Simulation summary

compound, symmetry, case, method, hole mass (harmonic mean over directions) [m_e], measured
aluminum scandium indium nitride AlSc4InN6, P3m1, -, r2SCAN, 0.522, -
tin sulfide SnS, P2_1/m, +2% biaxial strain in the (001) plane, rSCAN, 0.202, "unstrained SnS (orthorhombic, Pnma): hole mass = 0.95 m_e (density-of-states)"
C5FeS5, C2/c, -, r2SCAN+rVV10, 2.005, -